Calculated properties

r2SCAN+U predicts that AlCoK₂O₄ (C2) has a ΔH_f of -2.14 eV atom⁻¹. WC gives HfNb₂C (P6₃/mmc) (remark: doubtful: it includes the strain energy of another functional's geometry) a ΔH_f of -0.34 eV atom⁻¹. GGA-PBEsol predicts that RhLaP (P6̄m2) has a ΔH_f of -1.25 eV atom⁻¹. In experiments on SnO (romarchite, P4/nmm), the formation enthalpy is -285.8 kJ/mol. GGA-PBE predicts that SnO (tin monoxide) (Cmcm) has a ΔH_f of -1.11 eV atom⁻¹. GGA-PBEsol gives Ga₃PAs₂ (Cm) (ordered Cm structure) a ΔH_f of -0.34 eV atom⁻¹. r²SCAN gives Ir₃Ge₇ (Im3̄m) a ΔH_f of -0.23 eV atom⁻¹. r²SCAN predicts that Mn₅C₂ (C2/c) has a ΔH_f of 0.00 eV atom⁻¹. GGA-PBE gives GaMn₄Nb₄Sb₃ (P4̄3m) a ΔH_f of -0.01 eV atom⁻¹. GGA-PBE predicts that FeRbSiO₄ (P6₃) has a ΔH_f of -2.09 eV atom⁻¹. r2SCAN+rVV10 gives WTa₃BC₃ (Cmcm) a ΔH_f of -0.67 eV atom⁻¹. Measurements on TiO2 (phase not stated) find a formation enthalpy of -938.7 kJ/mol (298 K). r²SCAN gives titanium dioxide-II (Pbcn) a ΔH_f of -3.32 eV atom⁻¹. r²SCAN predicts that MoMnCl₆ (C2) has a ΔH_f of -1.30 eV atom⁻¹. rSCAN gives Hf₂Ge (I4/mcm) (remark: doubtful: it includes the strain energy of another functional's geometry) a ΔH_f of -0.72 eV atom⁻¹. PET-OMat-S (machine-learned potential) gives Ir₂Fe₂LaAs₁₂ (C2/m) a ΔH_f of -0.47 eV atom⁻¹. HSEsol gives AlLiSiS₄ (I4̄) a ΔH_f of -1.13 eV atom⁻¹. SevenNet-l3i5 (machine-learned potential) predicts that Co₉TiTa₂ (P3̄m1) has a ΔH_f of -0.28 eV atom⁻¹. r2SCAN+U gives MoLiF₄ (Cmmm) a ΔH_f of -2.90 eV atom⁻¹. LDA gives B₂NP (P4̄m2) a ΔH_f of -0.62 eV atom⁻¹. r²SCAN gives NiPrP₂ (I4̄m2) a ΔH_f of -1.09 eV atom⁻¹. GGA-PBE predicts that Ga₃Al₃Sb₃BiAs₂ (Cm) has a ΔH_f of -0.20 eV atom⁻¹. r2SCAN+rVV10 gives GaInCs₂Se₄ (C2/m) a ΔH_f of -1.12 eV atom⁻¹. r²SCAN predicts that Ba3In2MoO9 (P-3m1) has a ΔH_f of -2.53 eV atom⁻¹. HSE06 gives RbCsI₂ (R3̄m) a ΔH_f of -1.67 eV atom⁻¹. r²SCAN predicts that Pb₂Na₂Te₃ (R3̄m) has a ΔH_f of -0.73 eV atom⁻¹.